Calculated properties

According to the study of doping limits (r2SCAN+rVV10, against HSE06's band edges), Ge2Sb2Se5 [#11] has a p-type doping limit above the valence-band top of -0.04 eV and a n-type doping limit below the conduction-band bottom of 0.53 eV.

According to the study of doping limits (r2SCAN, against HSE06's band edges), Ca4PbO5 [C2/m] has a p-type doping limit above the valence-band top of 0.65 eV and a n-type doping limit below the conduction-band bottom of 1.59 eV.

According to the study of doping limits (r2SCAN, against HSE06's band edges), LiGeSbTe3 [#11] has a p-type doping limit above the valence-band top of 0.30 eV and a n-type doping limit below the conduction-band bottom of 0.918 eV.